DFT results

Mg₂TeS (space group Cm, No. 8) | RS-DDH | calculated Eg: 3.31 eV
NiGeAsO₆ (space group P3̄1c, No. 163) | r2SCAN+U | N_3d(EF) of Ni in states/(eV·Ni atom): 0.23 | N_4s(EF) of Ge in states/(eV·Ge atom): 0.00 | N_4p(EF) of Ge in states/(eV·Ge atom): 0.005 | N_4s(EF) of As in states/(eV·As atom): 0.00 | N_4p(EF) of As in states/(eV·As atom): 0.003 | N_2p(EF) of O in states/(eV·O atom): 0.41
C₁₈H₁₄Cl₂N₂Pd (space group C2/c, No. 15) | r2SCAN+rVV10 | average electron effective mass: 4.80 m0
Rb₂Pb₂Te₂Se (space group C2/m, No. 12) | r2SCAN + SOC | Eg (r2SCAN+SOC): 0.64 eV
K2TeBr4I2 (space group C2/m), -1% biaxial strain in the (010) plane | GGA-PBEsol (remark: doubtful) | average electron effective mass: 0.49 m0
γ-lithium thiophosphate | r2SCAN shifted to the HSE06 gap | refractive index n along [100] at λ = 589 nm: 2.08 | refractive index n along [010] at λ = 589 nm: 2.09 | real part of the refractive index for E ∥ c at 589 nm: 2.09
PN₂F₅ (space group P1, No. 1), pressure: 1.5 GPa | r2SCAN+D3(BJ) | wavenumber of the lowest-lying optical phonon at the Brillouin zone centre (negative if imaginary): 46.85 cm^-1
Ra₂Ca₂Bi₂O (space group I4/mmm, No. 139) | r2SCAN+rVV10 | modulus of elasticity in shear: 24.8 GPa | Young's modulus: 61.3 GPa | Poisson coefficient: 0.24 | crystallographic density Dx: 7.03 g/cm^3 | hydrostatic bulk modulus: 38.7 GPa | A^U: 1.0
Sr₂Ca₂Sb₂Te (space group I4/mmm, No. 139) | MS1 | formation energy per atom: -0.97 eV atom⁻¹
NaMgCrF₆ (space group P3̄1c, No. 163) | r2SCAN+U | Cr 3d orbital occupancy per atom: 3.9 | band center ε_3d − E_VBM of occupied Cr states: -1.95 eV | F 2p orbital occupancy per atom: 5.7 | band center ε_2p − E_VBM of occupied F states: -3.55 eV
Ag₃TiSe₄ (space group P4̄3m, No. 215) | r2SCAN+rVV10 | R(450 nm): 25 % | R(550 nm): 21 % | R(633 nm): 15 % | R(650 nm): 14 %
Dy₂Cu(SO₄)₂(TeO₃)₂ (space group P1̄, No. 2) | HSE (remark: 4f levels left out) | calculated Eg: 4.34 eV
Mg₂ZrPt₉ (space group P4/mmm, No. 123) | r²SCAN | Im ε_inter at ħω = 0.5 eV: 49 | Im ε_inter at ħω = 0.75 eV: 34 | Im ε_inter at ħω = 1 eV: 28 | Im ε_inter at ħω = 1.25 eV: 27 | Im ε_inter at ħω = 1.5 eV: 25 | Im ε_inter at ħω = 2 eV: 30
CoZr₆Br₁₅ (space group Im3̄m, No. 229) | r2SCAN+rVV10 | modulus of elasticity in shear: 22.4 GPa | Young's modulus: 55.0 GPa | Poisson coefficient: 0.22 | crystallographic density Dx: 4.94 g/cm^3 | hydrostatic bulk modulus: 33.3 GPa | A^U: 0.07
CaY₂S₄ (space group Pnma, No. 62), 600 K | r²SCAN | frequency below which phonons contribute 50% of κL in 100 nm grains: 66 cm^-1 | frequency below which phonons contribute 90% of κL in 100 nm grains: 160 cm^-1
LaZnF₅ (space group C2/c, No. 15) | r²SCAN | modulus of elasticity in shear: 24.8 GPa | Young's modulus: 67.6 GPa | Poisson coefficient: 0.36 | crystallographic density Dx: 4.37 g/cm^3 | hydrostatic bulk modulus: 80.3 GPa | A^U: 5.4
alpha-potassium tetrabromozincate, electrons | HSE06 + SOC | maximum power factor divided by relaxation time at 300 K: 2.5 ×10¹⁰ W/(m K² s) | maximum power factor divided by relaxation time at 600 K: 6.9 ×10¹⁰ W/(m K² s) | maximum power factor divided by relaxation time at 900 K: 12 ×10¹⁰ W/(m K² s)
Co4Pd3Mn2 (space group C2/m) | GGA-PBEsol | DOS within ~0.4 eV of EF: 1.174 states/eV per atom | spin polarization around the Fermi energy: -30.02 % | maximum site-projected spin moment: 3.331 μ_B
CuNi₂F₆ (space group P4₂/mnm, No. 136) | HSE | calculated lowest direct bandgap: 4.15 eV
MnAu₅ (space group Pmmn, No. 59), NM calculation | r2SCAN-L | DOS within ~0.4 eV of EF: 1.308 states/eV per atom
SrYAuTe₂Se (space group Cmcm, No. 63) | r2SCAN+rVV10 | effective hole mass parallel to a: 0.19 m0 | effective mass of holes in the b direction: 0.57 m0 | effective hole mass along the crystallographic c axis: 1.3 m0
Sr₂InBiP (space group P2₁/m, No. 11) | r2SCAN+rVV10 | Im ε_inter at ħω = 0.5 eV: 4.5 | Im ε_inter at ħω = 0.75 eV: 3.4 | Im ε_inter at ħω = 1 eV: 3.9 | Im ε_inter at ħω = 1.25 eV: 6.5 | Im ε_inter at ħω = 1.5 eV: 9.4 | Im ε_inter at ħω = 2 eV: 9.3
Sc₂Nb (space group C2/m, No. 12), (001) slab, Sc termination above Sc and, on the other side, ScNb termination above ScNb | r²SCAN | mean surface excess energy per unit area: 1.62 J/m2 | average tensile surface stress (τ11 + τ22)/2: 0.7 N/m
InGeSe (space group R3̄m, No. 166), (0001) slab, Se termination above In, from the bulk band edges | HSE | surface ionization potential (IP): 5.40 eV